compound & symmetry & theory & result \\
\hline
rhombohedral LiBiF$_{4}$ (lithium bismuth fluoride) & R-3m & PBE+D3 & unit cell volume (hexagonal axes, 18 atoms) 253.4 Å³; volume per atom 14.08 Å³ \\
rhombohedral intermetallic MnCo$_{2}$Al$_{4}$ & R-3m & GGA-PBEsol & unit cell volume (hexagonal axes) 274.1 Å³; number of atoms in the cell 21 \\
Nb6AuSb & Pm-3 & r²SCAN & unit-cell volume 145.0 Å³; number of atoms in the cell 8 \\
monoclinic SnZnCu$_{2}$S$_{2}$Se$_{2}$ & C2 & HISS & cell volume 343.2 Å³; number of atoms in the cell 16 \\
BaCaMoWO8 & I-4 & PET-OMAD-S (machine-learned potential) & volume of the unit cell 351.7 Å³; number of formula units Z 2; volume per atom 14.65 Å³ \\
monoclinic Co$_{2}$Ca$_{2}$P$_{2}$N & C2/m & r²SCAN & cell volume V 214.6 Å³; number of formula units Z 2 \\
rhombohedral Ga$_{3}$AlSbP$_{3}$ & R3m & r²SCAN & volume of the unit cell (hexagonal axes) 539.3 Å³; number of formula units Z 3 \\
Sr3Au2O4 & P21/c & r²SCAN & unit cell volume (18 atoms) 334.3 Å³ \\
tetragonal La$_{2}$ReO$_{5}$ (lanthanum rhenium oxide) & I4/m & GGA-PBEsol & unit-cell volume 471.0 Å³; number of atoms in the cell 32 \\
tetragonal intermetallic BaAuZnGa$_{2}$ & I-4m2 & r²SCAN & volume of the unit cell (10 atoms) 224.9 Å³ \\
B6N5Sb & Cm & PBE+D3 & unit cell volume (Z = 2) 307.2 Å³ \\
orthorhombic intermetallic AlCoPtNi & Pmmm & GGA-PBEsol & unit cell volume (4 atoms) 48.86 Å³ \\
monoclinic Cd$_{3}$PbSe$_{2}$S$_{2}$ & C2 & SevenNet-l3i5 (machine-learned potential) & conventional cell volume 483.5 Å³; number of atoms in the cell 16 \\
rhombohedral intermetallic VAl & R-3m & r²SCAN-L & unit-cell volume (hexagonal axes, Z = 3) 85.96 Å³; volume per atom 14.33 Å³ \\
trigonal Mg$_{8}$Ta$_{3}$NbO$_{18}$ (magnesium tantalum niobium oxide) & P3 & HSE & cell volume V 322.2 Å³; number of atoms in the cell 30 \\
hexagonal intermetallic YPdSn & P-62m & GGA-PBE & volume of the conventional unit cell (Z = 3) 198.5 Å³; volume per atom 22.06 Å³ \\
triclinic AgC$_{2}$N$_{2}$H$_{4}$S & P-1 & r²SCAN+rVV10 & cell volume V 229.6 Å³; number of formula units Z 2 \\
Hf3Fe4Ga & R-3m & MACE-MPA-0 (machine-learned potential) & cell volume (hexagonal axes) 348.5 Å³; number of atoms in the cell 24; volume per atom 14.52 Å³ \\
trigonal BaLaPd$_{2}$P$_{2}$ (barium lanthanum palladium phosphide) & P-3m1 & DFT-LDA & volume of the unit cell 129.4 Å³; number of formula units Z 1 \\
Rb6Mg5Br2Cl14 & I4mm & r²SCAN+rVV10 & cell volume V 1413 Å³; number of atoms in the cell 54; volume per atom 26.17 Å³ \\
tetragonal P & P4$_{2}$/mnm & SCAN+rVV10 & volume of the conventional unit cell 74.54 Å³; number of atoms in the cell 4; volume per atom 18.63 Å³ \\
Ag3F2 & C2/m & r²SCAN+rVV10 & volume of the conventional unit cell (20 atoms) 314.2 Å³ \\
rhombohedral KLaAg$_{2}$I$_{6}$ (potassium lanthanum silver iodide) & R3 & PET-OMAD-S+D3(BJ) (machine-learned potential) & volume of the conventional unit cell (hexagonal axes, Z = 3) 1049 Å³ \\
orthorhombic TbTeI & Pmmn & rev-vdW-DF2 & volume of the unit cell (Z = 2) 227.3 Å³ \\
orthorhombic intermetallic Mn$_{2}$Co$_{3}$Al & Cmmm & r²SCAN & volume of the unit cell 136.7 Å³; number of atoms in the cell 12 \\
Pt4PdNi7 & P-1 & EAM (force field) & cell volume V (Z = 1) 147.5 Å³ \\
PbMn2GeO6 & P4mm & DFT-LDA & cell volume V (Z = 1) 111.4 Å³ \\
tetragonal SrMgSb (strontium magnesium antimonide) & I4/mmm & PET-OMat-S (machine-learned potential) & volume of the conventional unit cell (12 atoms) 359.3 Å³ \\
monoclinic Na$_{4}$Ca$_{2}$TiP$_{4}$ (sodium calcium titanium phosphide) & Cc & r²SCAN & unit cell volume (44 atoms) 1042 Å³; volume per atom 23.69 Å³ \\
tetragonal intermetallic CoIr$_{5}$ & P4/mmm & MACE-MPA-0 (machine-learned potential) & cell volume V (6 atoms) 83.57 Å³ \\
NiAs-type BiPt & - & GGA-PBEsol & unit cell volume 93.49 Å³; number of atoms in the cell 4 \\
tetragonal intermetallic VPd$_{6}$In & P4/mmm & r²SCAN & cell volume V (8 atoms) 121.9 Å³ \\